Calculated properties

HSE06 predicts that a random alloy of SrW0.25Mo0.75O4 (I41/a) has a computed bandgap energy of 5.32 eV. HSE06 predicts that HCl (Pm-3m) (under an applied pressure of 1.5 GPa) has a computed bandgap energy of 0.00 eV. HSE06 gives Mn₄Ge₇ (P-4c2) a computed bandgap energy of 0.00 eV. PBEsol predicts that Cu2MnHfS4 (Fmm2) has a computed bandgap energy of 0.96 eV. HSE06 gives BaSbAsO₆ (P312) a computed bandgap energy of 5.08 eV. PBEsol predicts that chalcopyrite AgGaS2 (I-42d) has a computed bandgap energy of 0.93 eV. When it is measured, the band gap is 2.73 eV (chalcopyrite, 300 K). HISS gives the (010) surface of Zr2CrN3 (Immm) (6.7 Å film) a computed bandgap energy of 0.00 eV. B3LYP predicts that SnSi₂ (I-4m2) (under biaxial strain of +2% in the (001) plane, other dimensions fixed) has a computed bandgap energy of 1.48 eV.